## Ga4Sb3As (space group I-42m, #121)
r2SCAN with spin-orbit coupling results
signed inversion gap at the r2SCAN level (positive if normal, negative if inverted): 0.34 eV